First-principles data

BeSe (P4/nmm, tetragonal) by LDA => volume of the unit cell 69.84 Å³, number of atoms in the cell 4
HfTiSe2Te2 (P2/m, monoclinic) by PBE+D3(BJ) => unit-cell volume 148.2 Å³, number of formula units Z 1, volume per atom 24.70 Å³
cubic spinel ZnGa2O4 by LDA => unit cell volume (56 atoms) 570.5 Å³
TiRuAl4 (Cmmm, orthorhombic) by r²SCAN+SOC => unit cell volume 219.4 Å³, number of atoms in the cell 12